We ran r2SCAN+SOC on orthorhombic BiCuZrS$_{4}$ (Imma, orthorhombic) (remark: The undoped crystal's own electrons and holes change the coefficient by 10 μV/K or more up to 10¹⁹ per cm³ at 600 K and up to 10²⁰ at 900 K, and the second set's often at heavier doping and lower temperature too. Those values, of which some even have their sign reversed, hang on the gap, and on giving electrons and holes the same relaxation time. r2SCAN usually makes a gap too narrow. HSE06 gives these bands a gap of 0.87 eV) and found that its S$_{undoped}$(300 K) with DOS scattering is -418 μV/K, its S$_{undoped}$(600 K) with DOS scattering is -260 μV/K and its S$_{undoped}$(900 K) with DOS scattering is -198 μV/K.
When orthorhombic Cs$_{2}$Pd$_{3}$Se$_{4}$ (Fmmm, orthorhombic) is calculated with r2SCAN+SOC (remark: The undoped crystal's own electrons and holes change the coefficient by 10 μV/K or more up to 10¹⁸ per cm³ at 900 K, and the second set's often at heavier doping and lower temperature too. Those values hang on the gap, and on giving electrons and holes the same relaxation time. r2SCAN usually makes a gap too narrow. HSE06 gives these bands a gap of 1.80 eV), the S$_{undoped}$(600 K) with DOS scattering is -483 μV/K and the S$_{undoped}$(900 K) with DOS scattering is -373 μV/K.
We ran HSE06+SOC on tetragonal yttrium tetraboride (YB$_{4}$) (P4/mbm, tetragonal) and found that its S$_{undoped}$(300 K) with DOS scattering is 3 μV/K, its S$_{undoped}$(600 K) with DOS scattering is 0 μV/K and its S$_{undoped}$(900 K) with DOS scattering is -5 μV/K.
We ran r2SCAN+SOC on tetragonal Mg$_{2}$CdZn$_{2}$Te$_{5}$ (I$\bar{4}$m2, tetragonal) and found that its S$_{undoped}$(900 K) with DOS scattering is -941 μV/K.
When tetragonal Hg$_{2}$Cd$_{2}$ZnTe$_{5}$ (I$\bar{4}$m2, tetragonal) is calculated with r2SCAN+SOC (remark: The undoped crystal's own electrons and holes change the coefficient by 10 μV/K or more up to 10¹⁹ per cm³ at 600 K and up to 10¹⁹ at 900 K, and the second set's often at heavier doping and lower temperature too. Those values, of which some even have their sign reversed, hang on the gap, and on giving electrons and holes the same relaxation time. r2SCAN usually makes a gap too narrow. HSE06 gives these bands a gap of 0.60 eV), the S$_{undoped}$(300 K) with DOS scattering is -409 μV/K, the S$_{undoped}$(600 K) with DOS scattering is -194 μV/K and the S$_{undoped}$(900 K) with DOS scattering is -131 μV/K.
When monoclinic germanium phosphide (C2/m, monoclinic) is calculated with HSE06+SOC, the S$_{undoped}$(600 K) with DOS scattering is 281 μV/K and the S$_{undoped}$(900 K) with DOS scattering is 330 μV/K.
We ran r2SCAN+SOC on monoclinic CaYCuTe$_{3}$ (P2$_{1}$/m, monoclinic) (remark: The undoped crystal's own electrons and holes change the coefficient by 10 μV/K or more up to 10¹⁸ per cm³ at 600 K and up to 10¹⁹ at 900 K, and the second set's often at heavier doping and lower temperature too. Those values, of which some even have their sign reversed, hang on the gap, and on giving electrons and holes the same relaxation time. r2SCAN usually makes a gap too narrow. HSE06 gives these bands a gap of 0.92 eV) and found that its S$_{undoped}$(300 K) with DOS scattering is -229 μV/K, its S$_{undoped}$(600 K) with DOS scattering is -283 μV/K and its S$_{undoped}$(900 K) with DOS scattering is -250 μV/K.
We ran r2SCAN+SOC on cubic zirconium monocarbide (remark: The undoped crystal's own electrons and holes change the coefficient by 10 μV/K or more up to 10²¹ per cm³ at 300 K, up to 10²¹ at 600 K and up to 10²¹ at 900 K, and the second set's often at heavier doping and lower temperature too. Those values, of which some even have their sign reversed, hang on the overlap, and on giving electrons and holes the same relaxation time. r2SCAN can close a real gap. HSE06 gives these bands no gap) and found that its S$_{undoped}$(300 K) with DOS scattering is 4 μV/K, its S$_{undoped}$(600 K) with DOS scattering is -4 μV/K and its S$_{undoped}$(900 K) with DOS scattering is -9 μV/K.
We ran HSE06+SOC on cubic lead diselenide (PbSe$_{2}$) (Pa$\bar{3}$, cubic) and found that its S$_{undoped}$(300 K) with DOS scattering is -463 μV/K, its S$_{undoped}$(600 K) with DOS scattering is -192 μV/K and its S$_{undoped}$(900 K) with DOS scattering is -20 μV/K.
When monoclinic Ag$_{2}$CdGeTe$_{2}$Se$_{2}$ (C2, monoclinic) is calculated with HSE06+SOC, the S$_{undoped}$(600 K) with DOS scattering is -568 μV/K and the S$_{undoped}$(900 K) with DOS scattering is -373 μV/K.
We ran HSE06+SOC on cubic ScRh$_{3}$C (Pm$\bar{3}$m, cubic) and found that its S$_{undoped}$(300 K) with DOS scattering is 90 μV/K, its S$_{undoped}$(600 K) with DOS scattering is 53 μV/K and its S$_{undoped}$(900 K) with DOS scattering is 35 μV/K.
We ran HSE06+SOC on rhombohedral CdInAsS (R3m, rhombohedral) and found that its S$_{undoped}$(600 K) with DOS scattering is -669 μV/K and its S$_{undoped}$(900 K) with DOS scattering is -450 μV/K.